Fe4Co5Ge (space group C2/m, no. 12) by DFT (r2SCAN) => net spin moment 2.07 μ_B/atom
LaPdPt2 (space group R-3m, no. 166) by DFT (r2SCAN) => electronic density of states at the Fermi level N(EF) 0.64 per eV per atom
LaPd2As2 (space group I4/mmm) by DFT (r2SCAN) => K0 112 GPa
Sr3Al2P4 (space group C2/c, no. 15), H in an interstitial position (H_i) by r2SCAN+rVV10, against HSE06's band edges => ionization energy of the deepest defect level, measured from the nearer band edge 0.83 eV, donor CTL below the CB minimum 1.13 eV, acceptor ionization energy 0.83 eV, defect formation energy of interstitial hydrogen in the +1 charge state for EF at the top of the valence band 0.36 eV